Computed values

formula  space group  functional  result
Sc5Se6S2  Immm  r²SCAN+rVV10  conventional cell volume (52 atoms) 1211 Å³
ordered Ta0.5Nb0.5W0.5Mo0.5  Cmmm  PBEsol  unit cell volume (16 atoms) 262.7 Å³
CaNi9Si2  I4_1/amd  r²SCAN  unit cell volume 574.6 Å³; number of atoms in the cell 48; volume per atom 11.97 Å³
Zn3Be2Te5  Imm2  HSE06  conventional cell volume (Z = 2) 524.4 Å³; volume per atom 26.22 Å³